First-principles data

Formula  Symmetry  Case  Method  Work function Φ [eV]
Pd3Au3Cu2  Immm  (100) face, 7.8 Å slab  r2SCAN+SOC  5.06
HfVGe  P4/nmm  (100) face, 7.3 Å slab  vdW-DF3-opt1  4.33
Co5Pt7  Cm  (001) face, outermost layer CoPt2, subsurface Co2Pt  r²SCAN  5.15
Ni2SeTe2  P-1  (001) face, 9.9 Å slab  HSEsol  4.92
La3Au4Ge4  Immm  (001) face, outermost layer LaGe2, subsurface La  r²SCAN  3.99
KIrSe2  R-3m  (11-20) face, 5.8 Å slab  GGA-PBEsol  3.44
LiGe  R-3m  (11-23) face  r²SCAN  3.55
ZrNiP2  P4/nmm  (100) face, outermost layer ZrNiP2, subsurface ZrNiP2  r²SCAN  4.63
Ta2CN  I41/amd  (100) surface  r²SCAN  3.41
Mo4N3  C2/m  (31-1) face  r²SCAN  3.56
Sc6Ni2Cd  Immm  (100) surface, no spin  r²SCAN  2.93
Ti3GaN  Cmcm  (010) face, outermost layer 0.5 Ga (out of 2 Ga), subsurface 2 Ti  r²SCAN  4.06